| Formula | Space group | Case | Functional | Remark | Result |
|---|---|---|---|---|---|
| Ba₂CuZn | P6₃/mmc | (101̄0) slab, thickness t = 11.6 Å | HSE | - | calculated Eg 0.00 eV |
| tin tetrafluoride | I4/mmm | - | r2SCAN+rVV10 | - | avg. Bader charge (Sn) 2.88 e; avg. Bader charge (F) -0.72 e |
| calcium selenide | R3m | - | r2SCAN+rVV10 | - | Ca–Se nearest-neighbor distance 2.93 Å |
| antifluorite Mg2Ge | Fm-3m | Ti substituting for Mg, 1 in 32 | DSH | - | M_tot per cell 2 μ_B; highest spin magnetic moment among all atomic sites 0.905 μ_B |
| BaBi₂Al₂O₇ | R32 | biaxially strained by -1.5% in the (0001) plane | GGA-PBEsol | - | calculated smallest valence-to-conduction band gap at the same k-point 3.377 eV |
| RbNbTeO₆ | Imma | - | HSE | - | calculated Eg 4.13 eV |
| Mg₄Te₃Se | P4̄m2 | - | HSE | - | magnetization M 0.00 μB/atom |
| 1T-vanadium diselenide | P3̄m1 | - | r2SCAN+rVV10 | - | N_3d(EF) of V in states/(eV·V atom) 1.10; N_4p(EF) of Se in states/(eV·Se atom) 0.12 |
| P63/mcm Sc5Ge3(0001) on R-3m Ba2NF(0001) | - | - | r2SCAN+rVV10 | this method failed a lab check: work of separation | work of interfacial separation 1.30 J/m² |
| ScV₃O₉ | C2/c | - | HSE | - | heat of formation -2.70 eV per atom |
| MoSe₂ monolayer contacted by Pb (100) | - | - | r2SCAN+rVV10 | - | unrelaxed work of adhesion 0.375 J/m²; interfacial spacing 3.33 Å; contact work function 3.98 eV; sheet-induced vacuum level shift 0.357 eV |
| BaCu₂Al₉ | I4₁/amd | - | r²SCAN | - | calculated Eg 0.00 eV |